DFT results

| Formula | Symmetry | Theory | Result |
|---|---|---|---|
| CuCNSe | R3m | GGA-PBEsol | unit cell volume (hexagonal axes) 230.7 Å³; number of atoms in the cell 12; volume per atom 19.22 Å³ |
| TlYSe2 | R-3m | DFT-LDA | unit cell volume (hexagonal axes, Z = 3) 321.2 Å³ |
| Ru2Y3Ge3 | Cmcm | r²SCAN | unit cell volume 642.6 Å³; number of atoms in the cell 32 |
| RuIr7 | P-6m2 | r²SCAN | unit cell volume (Z = 1) 113.9 Å³ |
| mercuric sulfate | Pmn21 | r²SCAN | unit cell volume (Z = 2) 154.2 Å³; volume per atom 12.85 Å³ |
| Mg2ZnO3 | Immm | optB88-vdW | unit cell volume (Z = 2) 117.6 Å³ |
| Ta2Au3Cu3Te8 | R3m | r²SCAN | unit cell volume (hexagonal axes, Z = 3) 1377 Å³ |
| germanium diarsenide | Pa-3 | PET-OMat-S (machine-learned potential) | unit cell volume (12 atoms) 261.2 Å³ |
| SiSn | Cm | GFN1-xTB (tight binding) | unit cell volume 534.9 Å³; number of atoms in the cell 20; volume per atom 26.75 Å³ |
| Ni2GeO4 | Fd-3m | HSE | unit cell volume (Z = 8) 557.2 Å³ |
| NiRuSi4 | R-3m | GGA-PBE | unit cell volume (hexagonal axes) 257.4 Å³; number of atoms in the cell 18; volume per atom 14.30 Å³ |
| D024 Pd3Hf | - | rVV10 | unit cell volume (16 atoms) 264.0 Å³; volume per atom 16.50 Å³ |